Simulation summary

TaW7 [Im-3m] / DFT (PBEsol) / lowest optical phonon at the zone centre (negative if imaginary) 140.2 cm⁻¹ / electrons' mean free path at 300 K 23.25 nm
Sb2Te3 [R-3m, No. 166], +4.5% uniaxial strain along [11-20] / PET-OMat-S+D3(BJ) (machine-learned potential) / lowest optical phonon at the zone centre (negative if imaginary) 52.21 cm⁻¹
Ni-Ag-Cu compound NiAgCu2 [I4/mmm, No. 139] / DFT (r2SCAN) / calculated band gap 0.00 eV
tantalum nickel boride (Ta2NiB6) [P6mm, No. 183] / DFT (r2SCAN) / magnetic moment 0.00 μB/atom
Rb3(OH)3·2H2O [Pm] / r2SCAN+rVV10 / density 3.13 g/cm³ / energy above competing phases 11 meV/atom
Ag, -1% biaxial strain in the (001) plane / DFT (r2SCAN) / density of states within about 0.2 eV of the Fermi level 0.257 states/eV per atom / mean Fermi velocity 14.72 10⁵ m/s / Drude plasma energy (mean over directions) 9.372 eV / Drude plasma energy (in the basal plane) 9.371 eV / Drude plasma energy (along c) 9.374 eV / resistivity times mean free path, ρλ (mean over directions) 8.441 10⁻¹⁶ Ω m² [lab value: unstrained Ag (Fm-3m): plasma energy 8.81 eV, plasma energy 9 eV (approximate, Drude plasma energy), plasma energy 9 eV]
barium rhodium antimonide (Ba5Rh6Sb6) [Im-3m, No. 229] / a learned potential, quasi-harmonic to first order, on a structure that the potential relaxed and DFT didn't / thermal expansion along c at 300 K by a learned potential 11.3 10⁻⁶/K
bismuth antimonide (Bi7Sb) [R3m, No. 160] / r2SCAN+D4 / exfoliation energy 22.4 meV/Å²
mercury tantalum fluoride (HgTaF6) [C2/m, No. 12] / HSE06, of the electrons alone, at long wavelengths / birefringence 0.150 / refractive index 1.441
radium gallium selenide (Ra3Ga2Se6) [C2/c, No. 15] / r2SCAN+rVV10 with independent particles and HSE06's gap, at long wavelengths / long-wave birefringence by independent particles 0.079 / long-wave refractive index by independent particles 2.34
GeBrCl [Pnma, No. 62] / hybrid DFT (HSE06) / calculated band gap 3.22 eV
Pb2MnO4 [Fmmm] / DFT (PBEsol) (remark: doubtful: the gap is so narrow that the bands may be crossed or inverted) / calculated band gap 0.12 eV
Hf2MgB6 [R-3m] / DFT (PBE) / volume 9.9 Å³/atom
Tl2PdAs2Se6 [P-3, No. 147] / r2SCAN+rVV10 (remark: without LO-TO splitting) / highest zone-center phonon 272 cm-1
Tl2Y2S3O [Pm, No. 6] / DFT (PBEsol) / calculated smallest direct gap 1.825 eV
Ca5MgW2O12 [R3] / DFT (r2SCAN) / density 5.19 g/cm³ / cohesive energy 6.11 eV/atom